Calculated properties

According to r²SCAN+rVV10, hexagonal ZrTeS (P6₃mc) has a Zr–S nearest-neighbor distance of 2.56 angstrom and a Zr–Te nearest-neighbor distance of 2.92 angstrom. According to r²SCAN+rVV10 with HSE06 band edges, a W dopant on a Mo site (W_{Mo}) in 2H-moly disulfide (defect formation energy minimized over growth conditions) (remark: further charges may be stable) has a formation energy (charge 0, Fermi level at VBM) of 0.02 eV. According to vdW-DF-cx, Nb3SnTe6 (P6322) has a N(E) within ~0.4 eV of EF of 0.496 states/eV per atom. At the DFT (r2SCAN) level, Zn on Ga's site next to a vacancy of Ga in wurtzite GaN (P63mc) (remark: Zn_Ga–v_Ga(-4) may not be converged; Zn_Ga–v_Ga can rearrange into a lower defect) shows a binding energy of the complex for (Zn_{Ga}–V_{Ga})⁴⁻ formed from Zn_{Ga}⁻ + V_{Ga}³⁻ (isolated defects minus complex) of -1.44 eV. At the DFT (r2SCAN) level, Pd3Si (Pnma) (at 300 K) (remark: metallic, and in good metals electrons carry most of the heat; the lattice part leaves out scattering by electrons, so may be too high) shows an electronic thermal conductivity κe at room temperature estimated using the Wiedemann-Franz law of 30 W m-1 K-1, a phononic part of the thermal conductivity of 2.6 W m-1 K-1, a phonon thermal conductivity of the isotopically pure crystal of 2.6 W m-1 K-1, a κ_lat (grain size 100 nm) of 2.1 W m-1 K-1, a lattice thermal diffusivity of 0.98 mm²/s, an isochoric volumetric heat capacity of 2.65 MJ/(m³ K) and a heat-capacity-weighted anharmonic linewidth-to-frequency ratio in percent of 1.8. At the WC level, a Bi dopant on a Se site (Bi_{Se}) (site 2 of 2) in hexagonal NbSe₂ (niobium(IV) selenide) (P6₃/mmc) (site fraction 1/32) (remark: doubtful: the cells may differ in a second way, such as a distortion that only some of them made, so their differences needn't come from the stated change) shows a N(E) within ~0.4 eV of EF of 0.627 states/eV per atom. According to rev-vdW-DF2, trigonal YInI (P3̄m1) has a N(E) within ~0.2 eV of EF of 0.144 states/eV per atom. According to vdW-DF-cx, trigonal ZrMo₃Se₂Te₆ (P3m1) (remark: doubtful: it includes the strain energy of another functional's geometry) has a ΔHf of -0.43 eV atom⁻¹. At the DFT (r2SCAN) level, In2O3 (Pbca) shows an In 5s PDOS per atom integrated over occupied states of 0.5, an indium 5s band centre (filled states only, valence band top at zero) of -4.36 eV, an In 5p PDOS per atom integrated over occupied states of 0.7, an indium 5p band centre (filled states only, valence band top at zero) of -2.66 eV, an O 2p PDOS per atom integrated over occupied states of 4.9 and an oxygen 2p band centre (filled states only, valence band top at zero) of -1.74 eV. According to DFT (r2SCAN), trigonal SrCaZnF₆ (P3̄1c) (at 300 kelvin) has a grain-interior phonon thermal conductivity parallel to a at 100 nm grain size of 1.9 W m-1 K-1, a phonon thermal conductivity in the b direction inside one 100 nm grain of 1.9 W m-1 K-1 and a c-axis lattice thermal conductivity of a single 100 nm grain of 1.8 W m-1 K-1. At the r²SCAN+rVV10 level, monoclinic Cs₃Pr₂ErTe₆ (C2/m) shows an Er–Te nearest-neighbor distance of 3.09 angstrom, a Pr–Te nearest-neighbor distance of 3.20 angstrom and a Cs–Te nearest-neighbor distance of 3.76 angstrom. At the r²SCAN+rVV10 with HSE06 band edges level, antisite Te on the O sublattice (Te_{O}) in tetragonal Rb₅LiO₂Te (P4/mmm) shows a no-phonon line energy for electron trapping by the defect in charge state +1 of 1.35 eV, a lattice relaxation energy for electron capture by the +1 charge state of 0.65 eV, a ⟨ħω⟩ (e⁻ capture, initial q = +1) of 25 meV and a 300 K emission peak width (FWHM) for capture of a CBM electron by the +1 charge state of 0.45 eV.